* V4PbC2As [P-6m2], on the lattice of V4GaC2As: PBEsol+DMFT Sommerfeld coefficient γ 12.680 mJ/(mol K²)
* ScAuGa2 [Cmcm]: r²SCAN convex hull distance ΔE_hull 4 meV atom⁻¹, cohesive energy 3.90 eV per atom, DOS at the Fermi level 0.40 per eV per atom, bare Sommerfeld coefficient 3.76 mJ/(mol K²), density 9.01 g/cm³, spin-orbit-corrected formation energy per atom -0.640 eV per atom
* Co2NiIr2Al5 [P-1], P-1 configuration: PBEsol+DMFT Sommerfeld coefficient γ 11.62 mJ/(mol K²)
* Pd6AgAu [P4/mmm]: r²SCAN convex hull distance ΔE_hull 9 meV atom⁻¹, cohesive energy 3.90 eV per atom, DOS at the Fermi level 1.00 per eV per atom, bare Sommerfeld coefficient 18.80 mJ/(mol K²), density 12.63 g/cm³, spin-orbit-corrected formation energy per atom -0.047 eV per atom